First-principles data

Calculations on rhombohedral CuBe (R-3m, #166) with PET-OMAD-S (machine-learned potential) yield a volume of the conventional unit cell (hexagonal axes) of 56.79 Å³ and a number of formula units Z of 3.

With HSE06+D3, we obtain for orthorhombic Cu<sub>2</sub>SiSe<sub>2</sub>S (Cmc2<sub>1</sub>, #36) a unit-cell volume of 454.3 Å³ and a number of formula units Z of 4.